r2SCAN run on La2MgO4 (Cmce) finished: high-frequency dielectric constant = 4.45, ionic contribution to the dielectric constant = 30.5, refractive index n = 2.11, linear birefringence = 0.113, sub-gap reflectivity R = 0.127, electronic polarizability = 12.3 Å³ per formula unit
r²SCAN+rVV10 run on C12H16Br2 (P21/c, monoclinic) finished: EFG tensor eigenvalue Vzz for Br = 69.5 ×10²¹ V/m², asymmetry parameter of the electric field gradient at Br = 0.01, absolute value of eQV_zz/h at the bromine nucleus = 519 MHz, frequency of the uppermost Br NQR line = 260 MHz
r²SCAN+rVV10 run on SiB39P40 (P-4, tetragonal), hydrogen interstitial finished: binding energy of an extra hydrogen atom to the host lattice = -2.09 eV, volume change on inserting one H atom = 7.5 Å^3, net spin moment change of the simulation cell after inserting one hydrogen atom = 0.00 Bohr magnetons
LDA run on InGa2As2Sb (I-4m2), (100) surface, 6.3 Å film finished: E_vac − E_VBM = 4.8 eV
r2SCAN run on stannite Cu2HgGeS4, +2% isotropic strain within the (100) plane finished: strain energy = 3.867 meV/atom, average in-plane stress (tensile positive) = 1.544 GPa
r2SCAN run on Pd9Cu2Bi (P4/mmm) finished: Pd 4d orbital occupancy per atom = 9.3, centroid of the occupied Pd 4d PDOS (EF = 0) = -2.64 eV, Cu 3d orbital occupancy per atom = 9.8, centroid of the occupied Cu 3d PDOS (EF = 0) = -2.08 eV, Bi 6s orbital occupancy per atom = 1.7, centroid of the occupied Bi 6s PDOS (EF = 0) = -11.31 eV
r²SCAN with the coupling to phonons run on HfPt3 (Pmmn) finished: electronic specific heat coefficient γ calculated with r2SCAN = 3.14 mJ/(mol K²)
r2SCAN run on silver scandium hafnium sulfide (Ag3Sc3HfS8) (C2/m, monoclinic) finished: Ag 4d orbital occupancy per atom = 9.8, band center ε_4d − E_VBM of occupied Ag states = -3.19 eV, Sc 3d orbital occupancy per atom = 1.6, Hf 5d orbital occupancy per atom = 2.6, S 3p orbital occupancy per atom = 4.8, band center ε_3p − E_VBM of occupied S states = -2.90 eV
a dielectric-dependent hybrid + SOC run on BiAl0.5Sc0.5O3/NaSbO3 on SrTiO3(001) (remark: this method failed a lab check: barrier for electrons) finished: conduction band step from BiAl0.5Sc0.5O3 to NaSbO3 = -1.51 eV
r²SCAN+rVV10 with HSE06 band edges run on chalcopyrite GaSb0.5As0.5, missing gallium atom, at the chemical potential limit most favorable to the defect finished: formation energy with the Fermi level at midgap = 2.04 eV
r²SCAN with HSE06 band edges run on silver sesquioxide (Ag2O3) (Fdd2, orthorhombic), chlorine incorporated on the oxygen sublattice, lattice site 8a (0 0 0.09), host decomposition products as atomic reservoirs (remark: further charges may be stable) finished: energy of formation for net charge 0 with the electron chemical potential at the VBM = 1.85 eV
HSE06 run on cesium calcium cadmium selenide (Cs2CaCd2Se4) (C2/m, monoclinic) finished: calculated Eg (direct) = 2.52 eV, calculated fundamental gap including spin–orbit effects = 2.44 eV
r2SCAN run on Sr2AuN (Cmcm) finished: elastic stiffness constant C11 = 89.4 GPa, elastic stiffness constant C12 = 28.1 GPa, elastic stiffness constant C13 = 27.8 GPa, elastic stiffness constant C22 = 94.2 GPa, elastic stiffness constant C23 = 37.3 GPa, elastic stiffness constant C33 = 97.8 GPa
r²SCAN+rVV10 run on silver zinc indium telluride (AgZnInTe3) (Cm, monoclinic) finished: density of states effective mass for electrons = 0.086 m_0, electron effective density of states (Nc) at 300 K = 6.3e+17 cm^-3, energy separation between the two lowest conduction bands = 1.43 eV, mh* = 0.44 m_0, density of states effective mass of holes = 1.4 m_0, effective DOS Nv (T = 300 K) = 4.3e+19 cm^-3
r2SCAN run on Pb5S2Se2Te (R3m, rhombohedral) (remark: doubtful) finished: conduction-band effective mass = 0.16 m_0
TPSS run on sodium silver titanium sulfide (NaAg3TiS4) (P-43m, cubic) finished: calculated Eg = 1.7 eV
r2SCAN run on KVO2F2 (P21/m, monoclinic) finished: formation energy per atom = -2.8 eV per atom
r2SCAN run on CaRuRhB2 (I-4m2) finished: lightness in the CIE L*a*b* color space = 69, a* = -5, CIELAB b* (+ yellow, − blue) = 11, metric chroma C*ab = 12
PBEsol run on Ga4Al2N5P (R3, rhombohedral), oxygen incorporated on the nitrogen sublattice (site 3 of 3), site fraction 1/10 (remark: doubtful: the moment doesn't fit the electron count, so bands are partly filled on this k-mesh) finished: net spin magnetic moment per cell = 0.871 Bohr magnetons, highest spin magnetic moment among all atomic sites = 0.107 Bohr magnetons
r2SCAN run on Sc2MnPd5 intermetallic (Pbam, orthorhombic) finished: relative change in magnetic moment per unit volumetric strain, (dM/M)/(dV/V) = 0.17, bulk modulus = 144 GPa
r2SCAN run on Ag2B2Se3S (C2, monoclinic), (001)-oriented surface, a half-occupied layer of S termination above B finished: S surface-atom displacement along the outward normal, referenced to the slab center = 0.06 Å
r²SCAN+rVV10 run on Tl(0001) on CeO2(111) (fluorite structure) finished: interfacial distance = 2.54 Å
r2SCAN run on Ba2SrCaPd intermetallic (P4/mmm, tetragonal) finished: volume = 47 Å³ per atom
HSE06 run on AlInAs2 (112) (P-4m2) [zincblende (110)]/InGaP2 (112) (P-4m2) [zincblende (110)] heterointerface, lattice match 2 (remark: not checked against measurements) finished: valence band step from InGaP2 to AlInAs2 = 0.29 eV, conduction band step from InGaP2 to AlInAs2 = -0.09 eV